First-principles data

At the r²SCAN level, Ga<sub>3</sub>Al<sub>2</sub>P<sub>2</sub>Sb<sub>3</sub> (R3m) shows a unit cell volume (hexagonal axes) of 763.0 Å³ and a number of formula units Z of 3.
At the LDA level, B<sub>4</sub>AlSbP<sub>2</sub>As<sub>2</sub> (Imm2) shows a unit cell volume (Z = 2) of 292.7 Å³.
According to r2SCAN+U, Y<sub>4</sub>CuCo<sub>3</sub>O<sub>12</sub> (P-1) has a unit cell volume of 209.4 Å³, a number of formula units Z of 1 and a volume per atom of 10.47 Å³.
At the PBEsol level, Ga2Ge2O7 (C2/m) shows a unit cell volume of 249.9 Å³ and a number of formula units Z of 2.
According to vdW-DF-cx, Tm<sub>2</sub>PtO<sub>2</sub>S<sub>2</sub>Cl<sub>2</sub> (P-3m1) has a unit cell volume (Z = 1) of 170.5 Å³.
At the r2SCAN+U level, K2CoO3 (C2/m) shows a unit cell volume of 409.0 Å³ and a number of atoms in the cell of 24.
According to r2SCAN+rVV10, CsLiPb<sub>2</sub>Br<sub>6</sub> (R3) has a unit cell volume (hexagonal axes, 30 atoms) of 1060 Å³.
According to r²SCAN, Ag2InBS4 (I-4) has a unit cell volume (Z = 2) of 323.6 Å³.
At the PET-MAD-S 1.6 (machine-learned potential) level, Hf<sub>4</sub>AlGa (P4/mcc) shows a unit cell volume (12 atoms) of 238.5 Å³.
According to HSE06, LaCuAuGe<sub>2</sub> (I-4m2) has a unit cell volume (Z = 2) of 195.6 Å³ and a volume per atom of 19.56 Å³.
At the PET-MAD-S 1.6 (machine-learned potential) level, ZrCoGa (P-62m) shows a unit cell volume (Z = 3) of 138.4 Å³.
At the GFN1-xTB (tight binding) level, GeC (P63/mmc) (remark: doubtful: it relaxed to a cell whose proportions differ from the given one's by over 8%) shows a unit cell volume of 76.82 Å³ and a number of atoms in the cell of 4.